Calculated properties

With DFT-r2SCAN, we obtain for SmMgPd (P-62m, No. 189) a mean Sm Bader volume of 21.2 Å³, a mean Mg Bader volume of 8.6 Å³ and a mean Pd Bader volume of 37.3 Å³.
With r2SCAN+rVV10, we obtain for K2MnZr3S8 (R3m) a mean K Bader volume of 22.5 Å³, a mean Mn Bader volume of 11.6 Å³, a mean Zr Bader volume of 12.3 Å³ and a mean S Bader volume of 31.3 Å³.
With DFT-r2SCAN, we obtain for CaSi3 (I4/mmm, No. 139) a mean Ca Bader volume of 13.5 Å³ and a mean Si Bader volume of 20.2 Å³.
With DFT-r2SCAN, we obtain for VW2Mo (Fm-3m, No. 225) a mean V Bader volume of 10.1 Å³, a mean W Bader volume of 17.6 Å³ and a mean Mo Bader volume of 15.2 Å³.